Simulation summary

At the r2SCAN+U level, lithium vanadium oxyfluoride (Li₂VO₂F) in Cmcm, #63 (element: Li) shows a mean Li–host binding energy of 3.32 eV, a mean deinsertion voltage from the starting composition to the Li-free host of 3.32 V, a Li-induced volumetric strain with respect to the empty framework of 10.8 % and a ΔE vs. competing phases (all Li extracted) of 161 meV/atom.
According to DFT-r2SCAN, FePt9Ga2 in P4/mmm has a number of 3d electrons per iron atom in filled states of 6.3, an occupied Fe 3d band center relative to the Fermi level of -4.21 eV, a number of 5d electrons per platinum atom in filled states of 8.9, an occupied Pt 5d band center relative to the Fermi level of -3.54 eV, a number of 4s electrons per gallium atom in filled states of 1.3 and an occupied Ga 4s band center relative to the Fermi level of -6.86 eV.
According to DFT-r2SCAN, the (311) surface of L12 TiPd₃ (5.8-Å-thick slab) has a specific surface energy of 2.04 J/m^2.
According to DFT-r2SCAN, Ti10Hg7N6 in P2/m has an average volume per atom of 14.9 Å³ per atom.
According to DFT-r2SCAN, CoNi5Pt6 in Cmmm has an unsigned on-site spin magnetic moment (Co, w/ SOC) of 2.26 μ_B, an unsigned on-site spin magnetic moment (Ni, w/ SOC) of 0.93 μ_B, an unsigned on-site spin magnetic moment (Pt, w/ SOC) of 0.39 μ_B and a total ms (with SOC) of 8.79 μB per formula unit.
According to DFT-r2SCAN, Ca3Y2ScSe6 in C2/m has a free-carrier plasma frequency of 3.86 eV, a vF,rms of 5.84 ×10⁵ m/s, a product of resistivity and mean free path of 20.2 ×10⁻¹⁶ Ω m², a plasma frequency along the direction where it is lowest of 3.13 eV, a maximum Drude plasma frequency of 4.24 eV and a ρλ product along the best axis of 17.1 ×10⁻¹⁶ Ω m².
According to DFT-r2SCAN, TaCoIrCu in F4̄3m, #216 has an antiferromagnetic-to-paramagnetic transition temperature of 167 K, a T_ord (mean field) of 264 K and a magnon bandwidth W of 170 meV.
According to r2SCAN+rVV10, K₂Sc₂NpS₆ in C2/m, #12 has a potassium electric field gradient (Vzz) of -2.06 ×10²¹ V/m², a potassium electric field gradient (EFG) asymmetry parameter of 0.01, an absolute value of the nuclear quadrupole coupling constant of potassium of 3.01 MHz, a highest ν_NQR(K) of 1.50 MHz, a scandium electric field gradient (Vzz) of 0.45 ×10²¹ V/m² and a scandium electric field gradient (EFG) asymmetry parameter of 0.37.